The (11-20) surface plane of CuGeO3 in R-3, No. 148 (top layer O, then O and Ge) was studied in r²SCAN, where its moment within spheres of topmost atoms (Cu) equals 0.55 μB.
Within r²SCAN, the (110) surface plane of inverse spinel In2NiS4 in Imma, No. 74 (top layer a half-occupied layer of In, then S) is found to have a moment within spheres of topmost atoms (Ni) of 0.86 μB.
Within r2SCAN+rVV10, the (010) surface plane of C14H28Cu2O20 in P-1, No. 2 (top layer H (out of HO), then H, H (out of H2O), HO (out of H2O), O (out of HO) and H) is found to have a moment within spheres of topmost atoms (Cu) of 0.72 μB.
The (121) surface of Ni4Pt in I4/m (ending in Ni4Pt over Ni4Pt) was studied in r²SCAN, where its moment within spheres of topmost atoms (Ni) equals 0.92 μB and its moment within spheres of topmost atoms (Pt) equals 0.34 μB.
Within r²SCAN, the (11-20) surface plane of Cr2Ba3S6 in R-3c, No. 167 (top layer 2 Ba, then 2 S) is found to have a moment within spheres of topmost atoms (Cr) of 2.75 μB.
The (100) surface plane of C14H14CuN4O8 in P-1, No. 2 (top layer H (out of OH), then a half-occupied layer of H, a half-occupied layer of C, C, a half-occupied layer of H, a half-occupied layer of H, N, N, a half-occupied layer of C, C, C, a half-occupied layer of H, H, O (out of OH) and CO) was studied in r2SCAN+rVV10, where its moment within spheres of topmost atoms (Cu) equals 0.67 μB.
Within r2SCAN+U, the (01-12) surface plane of V2Ni2BaO8 in R-3, No. 148 (top layer O, then Ni) is found to have a moment within spheres of topmost atoms (Ni) of 1.61 μB.
Within r²SCAN, the (10-10) surface plane of InZnGd in P63/mmc, No. 194 (top layer ZnIn, then 2 Gd) is found to have a moment within spheres of topmost atoms (Gd) of 7.34 μB.
Within r²SCAN, the (101) surface plane of anti-ThCr2Si2-type BiGd2O2 (top layer Gd, then O) is found to have a moment within spheres of topmost atoms (Gd) of 6.78 μB.
Within r2SCAN+U, the (110) surface of Rb2VO(P2O7) in P212121 (ending in O over RbO) is found to have a moment within spheres of topmost atoms (V) of 0.69 μB.
Within r²SCAN, the (001) surface plane of CrB-type CoY (top layer CoY, then CoY) is found to have a moment within spheres of topmost atoms (Co) of 1.57 μB.
Within r²SCAN, the (10-10) surface plane of hexagonal NiMnGe (top layer NiGe, then 2 Mn) is found to have a moment within spheres of topmost atoms (Mn) of 3.84 μB.